First-principles data

| Compound | Symmetry | Functional | Result |
|---|---|---|---|
| monoclinic TaAs2 | #12 | PBEsol | cell volume V 212.3 Å³; number of formula units Z 4 |
| GaAlO3 | Cm | PBE | cell volume 206.4 Å³; number of formula units Z 4 |
| monoclinic PuAg2O4 | #10 | r2SCAN | conventional cell volume (Z = 1) 128.9 Å³ |
| rhombohedral BiMgCaI | #166 | rVV10 | cell volume V (hexagonal axes, 24 atoms) 835.0 Å³ |
| triclinic Nb4Ta4VHf | #2 | r2SCAN | unit cell volume (10 atoms) 179.6 Å³; volume per atom 17.96 Å³ |
| SiO2 | P21/c | PBE | unit cell volume 142.9 Å³; number of formula units Z 6; volume per atom 7.940 Å³ |
| PbCsBrCl2 perovskite | #123 | PET-MAD-S 1.6 (machine-learned potential) | cell volume 191.6 Å³; number of formula units Z 1 |
| sulvanite NbCu3S4 | #215 | r2SCAN+D4 | conventional cell volume 161.8 Å³; number of formula units Z 1 |
| L12 Cu3Pt | - | r2SCAN | cell volume V 50.19 Å³; number of atoms in the cell 4 |
| orthorhombic Ru2YSiC | #63 | r2SCAN | cell volume (20 atoms) 299.0 Å³; volume per atom 14.95 Å³ |
| CsCl-type TlCa | #221 | SCAN | volume of the conventional unit cell (2 atoms) 55.64 Å³; volume per atom 27.82 Å³ |
| trigonal Zn2Ca3Li2As4 | #164 | r2SCAN+rVV10 | conventional cell volume 225.1 Å³; number of atoms in the cell 11 |